Simulation summary

LaGa3Ge (space group Cmcm) was studied in r2SCAN, where its reflectivity (450 nm) equals 61 %, its reflectivity (550 nm) equals 65 %, its reflectivity (633 nm) equals 68 % and its reflectivity (650 nm) equals 68 %.

Within r2SCAN, Y4CoIn3 (space group No. 123) is found to have a reflectivity (450 nm) of 56 %, a reflectivity (550 nm) of 50 %, a reflectivity (633 nm) of 51 % and a reflectivity (650 nm) of 52 %.

Sr4CaSi3 (space group I4/mcm) was studied in r2SCAN, where its reflectivity (450 nm) equals 46 %, its reflectivity (550 nm) equals 48 %, its reflectivity (633 nm) equals 40 % and its reflectivity (650 nm) equals 39 %.

Pd4Zn2GaSn (space group No. 123) was studied in r2SCAN, where its reflectivity (450 nm) equals 39 %, its reflectivity (550 nm) equals 39 %, its reflectivity (633 nm) equals 66 % and its reflectivity (650 nm) equals 71 %.

Within r2SCAN, CoRuGa2 (space group No. 123) is found to have a reflectivity (450 nm) of 42 %, a reflectivity (550 nm) of 45 %, a reflectivity (633 nm) of 50 % and a reflectivity (650 nm) of 51 %.

Within r2SCAN, La2Rh2Sn (space group No. 15) is found to have a reflectivity (450 nm) of 49 %, a reflectivity (550 nm) of 49 %, a reflectivity (633 nm) of 52 % and a reflectivity (650 nm) of 52 %.

Mg6CrVO8 (space group No. 123) was studied in r2SCAN+U, where its reflectivity (450 nm) equals 8 %, its reflectivity (550 nm) equals 7 %, its reflectivity (633 nm) equals 6 % and its reflectivity (650 nm) equals 6 %.

Ti5Fe4Co (space group No. 123) was studied in r2SCAN, where its reflectivity (450 nm) equals 55 %, its reflectivity (550 nm) equals 55 %, its reflectivity (633 nm) equals 55 % and its reflectivity (650 nm) equals 54 %.

Within r2SCAN, Mn2FeSnN (space group No. 123) is found to have a reflectivity (450 nm) of 47 %, a reflectivity (550 nm) of 50 %, a reflectivity (633 nm) of 52 % and a reflectivity (650 nm) of 53 %.

Within r2SCAN, Th2ZrB6C3 (space group No. 191) is found to have a reflectivity (450 nm) of 36 %, a reflectivity (550 nm) of 43 %, a reflectivity (633 nm) of 48 % and a reflectivity (650 nm) of 49 %.

Within r2SCAN, CuTiS2 (space group No. 160) is found to have a reflectivity (450 nm) of 34 %, a reflectivity (550 nm) of 34 %, a reflectivity (633 nm) of 40 % and a reflectivity (650 nm) of 41 %.

Within r2SCAN, VW5Cr4 (space group No. 123) is found to have a reflectivity (450 nm) of 57 %, a reflectivity (550 nm) of 57 %, a reflectivity (633 nm) of 57 % and a reflectivity (650 nm) of 57 %.

MnFe3 (space group P63/mmc) was studied in r2SCAN, where its reflectivity (450 nm) equals 60 %, its reflectivity (550 nm) equals 61 %, its reflectivity (633 nm) equals 61 % and its reflectivity (650 nm) equals 61 %.

Within r2SCAN, Hf2Pt3Au (space group No. 99) is found to have a reflectivity (450 nm) of 44 %, a reflectivity (550 nm) of 37 %, a reflectivity (633 nm) of 33 % and a reflectivity (650 nm) of 33 %.

YMg4Zn2 (space group No. 65) was studied in r2SCAN, where its reflectivity (450 nm) equals 74 %, its reflectivity (550 nm) equals 69 %, its reflectivity (633 nm) equals 67 % and its reflectivity (650 nm) equals 67 %.

WMn5 (space group No. 216) was studied in r2SCAN, where its reflectivity (450 nm) equals 60 %, its reflectivity (550 nm) equals 63 %, its reflectivity (633 nm) equals 64 % and its reflectivity (650 nm) equals 64 %.

Within r2SCAN, Mg2PtAl6 (space group No. 164) is found to have a reflectivity (450 nm) of 67 %, a reflectivity (550 nm) of 68 %, a reflectivity (633 nm) of 69 % and a reflectivity (650 nm) of 69 %.

Within r2SCAN, Sc3Mg3Pt2 (space group No. 189) is found to have a reflectivity (450 nm) of 55 %, a reflectivity (550 nm) of 61 %, a reflectivity (633 nm) of 65 % and a reflectivity (650 nm) of 66 %.

Within r2SCAN, Sc5Mg2Pd2Ag (space group P4/mbm) is found to have a reflectivity (450 nm) of 51 %, a reflectivity (550 nm) of 54 %, a reflectivity (633 nm) of 56 % and a reflectivity (650 nm) of 56 %.

brownmillerite-type Sr2Co2O5 (space group No. 46) was studied in r2SCAN+U, where its reflectivity (450 nm) equals 23 %, its reflectivity (550 nm) equals 21 %, its reflectivity (633 nm) equals 18 % and its reflectivity (650 nm) equals 17 %.

Within r2SCAN, MgGa (space group No. 12) is found to have a reflectivity (450 nm) of 80 %, a reflectivity (550 nm) of 80 %, a reflectivity (633 nm) of 82 % and a reflectivity (650 nm) of 83 %.

Bi2InTe4 (space group No. 166) was studied in r2SCAN+rVV10, where its reflectivity (450 nm) equals 65 %, its reflectivity (550 nm) equals 54 %, its reflectivity (633 nm) equals 53 % and its reflectivity (650 nm) equals 53 %.

Ti5MnAl2 (space group No. 139) was studied in r2SCAN, where its reflectivity (450 nm) equals 56 %, its reflectivity (550 nm) equals 55 %, its reflectivity (633 nm) equals 56 % and its reflectivity (650 nm) equals 55 %.

Within r2SCAN, La2Rh5Ge4 (space group No. 69) is found to have a reflectivity (450 nm) of 44 %, a reflectivity (550 nm) of 48 %, a reflectivity (633 nm) of 50 % and a reflectivity (650 nm) of 50 %.

Within r2SCAN+rVV10, La2YZrO (space group P4/mmm) is found to have a reflectivity (450 nm) of 59 %, a reflectivity (550 nm) of 63 %, a reflectivity (633 nm) of 66 % and a reflectivity (650 nm) of 66 %.

Within r2SCAN, Co3Cu2Al8 (space group No. 65) is found to have a reflectivity (450 nm) of 43 %, a reflectivity (550 nm) of 46 %, a reflectivity (633 nm) of 51 % and a reflectivity (650 nm) of 52 %.

Within r2SCAN, YPd12Bi3 (space group No. 123) is found to have a reflectivity (450 nm) of 59 %, a reflectivity (550 nm) of 62 %, a reflectivity (633 nm) of 62 % and a reflectivity (650 nm) of 62 %.

Within r2SCAN, SrLa4Al5 (space group No. 123) is found to have a reflectivity (450 nm) of 65 %, a reflectivity (550 nm) of 59 %, a reflectivity (633 nm) of 60 % and a reflectivity (650 nm) of 61 %.

Ba2RhGa7 (space group No. 115) was studied in r2SCAN, where its reflectivity (450 nm) equals 53 %, its reflectivity (550 nm) equals 61 %, its reflectivity (633 nm) equals 63 % and its reflectivity (650 nm) equals 63 %.

Within r2SCAN, CoIr (space group C2/m) is found to have a reflectivity (450 nm) of 64 %, a reflectivity (550 nm) of 65 %, a reflectivity (633 nm) of 67 % and a reflectivity (650 nm) of 68 %.

TaV6Mo5 (space group No. 65) was studied in r2SCAN, where its reflectivity (450 nm) equals 56 %, its reflectivity (550 nm) equals 60 %, its reflectivity (633 nm) equals 59 % and its reflectivity (650 nm) equals 60 %.

Within r2SCAN, ordered Ba0.5Sr0.5Mg (space group No. 8) is found to have a reflectivity (450 nm) of 55 %, a reflectivity (550 nm) of 59 %, a reflectivity (633 nm) of 60 % and a reflectivity (650 nm) of 62 %.